Simulation summary

* C$_{17}$H$_{13}$NO (space group No. 2): r2SCAN+rVV10 electric field gradient V$_{zz}$ at O -18.1 ×10²¹ V/m², EFG asymmetry (O) 0.27, magnitude of the O quadrupole coupling constant 11.2 MHz, highest O NQR frequency 3.31 MHz, electric field gradient V$_{zz}$ at N -9.38 ×10²¹ V/m², EFG asymmetry (N) 0.19
* C$_{14}$H$_7$N$_4$O$_{12}$Rb (space group No. 2): r2SCAN+rVV10 electric field gradient V$_{zz}$ at Rb 3.61 ×10²¹ V/m², EFG asymmetry (Rb) 0.44, magnitude of the Rb quadrupole coupling constant 11.6 MHz, highest Rb NQR frequency 6.01 MHz
* Rb$_2$AsI$_5$ (space group No. 107): r2SCAN+rVV10 electric field gradient V$_{zz}$ at Rb -0.60 ×10²¹ V/m², EFG asymmetry (Rb) 0.70, magnitude of the Rb quadrupole coupling constant 1.94 MHz, highest Rb NQR frequency 1.04 MHz, electric field gradient V$_{zz}$ at As -5.24 ×10²¹ V/m², EFG asymmetry (As) 0.00
* VNi$_2$PdPt (space group No. 11): r²SCAN electric field gradient V$_{zz}$ at V 1.21 ×10²¹ V/m², magnitude of the V quadrupole coupling constant 1.53 MHz, highest V NQR frequency 0.327 MHz, electric field gradient V$_{zz}$ at Pd 6.68 ×10²¹ V/m², EFG asymmetry (Pd) 0.02